Calculated properties

Task: estimate the r²SCAN result for BiZnPd6 (P4/mmm).
Answer: dNN(Pd–Pd) 2.73 Å, shortest Pd–Zn bond length 2.73 Å and shortest Pd–Bi bond length 2.83 Å